formula; symmetry; case; method; remark; result
Hg₃MoF₆ (mercury molybdenum fluoride); C2/m, monoclinic; -; r2SCAN+U+rVV10; -; cell volume per atom 16.3 Å³/atom
CuBSeS; I212121; -; r2SCAN; -; cell volume per atom 15.4 Å³/atom
intermetallic Co₆RhPt; P6̄m2, hexagonal; -; r2SCAN; -; "μ_0M 1.54 T; P(E_F) -66 %"
intermetallic CaZr₂Pd₃; P4/mmm, tetragonal; -; r2SCAN; -; "stiffness matrix element C11 139 GPa; stiffness matrix element C12 86.6 GPa; stiffness matrix element C13 61.3 GPa; stiffness matrix element C33 155 GPa; stiffness matrix element C44 23.0 GPa; stiffness matrix element C66 41.2 GPa"
ScAgGe (scandium silver germanide); P6̄2m, hexagonal; -; r2SCAN; -; "Sc-projected ⟨ω_ph⟩ 185 cm⁻¹; Ag-projected ⟨ω_ph⟩ 111 cm⁻¹; Ge-projected ⟨ω_ph⟩ 167 cm⁻¹"
scheelite-type lutetium vanadate; I4₁/a, tetragonal; -; MS-PBEl; doubtful: it includes the strain energy of another functional's geometry; formation enthalpy -2.88 eV per atom
VPt₂S₃Se₃; Cm, monoclinic; two-dimensional structure, 1 monolayer; LDA; doubtful: the smearing may have much effect on the result; net magnetization 0.10 μ_B/atom
ordered Ga₀.₇₅Al₀.₂₅Sb₀.₅As₀.₅; Pm, monoclinic; -; LDA; -; calculated band gap 0.00 eV